First-principles data

At the r2SCAN+rVV10 level, a-Ge40Te8Se52 (at.%) (remark: a learned potential made the glass) shows an isochoric specific heat capacity from harmonic phonons at 100 K of 0.216 J/g·K, an isochoric specific heat capacity from harmonic phonons at 150 K of 0.258 J/g·K, an isochoric specific heat capacity from harmonic phonons at 200 K of 0.278 J/g·K, an isochoric specific heat capacity from harmonic phonons at 250 K of 0.289 J/g·K, an isochoric specific heat capacity from harmonic phonons at room temperature of 0.295 J/g·K and an isochoric specific heat capacity from harmonic phonons at 400 K of 0.301 J/g·K.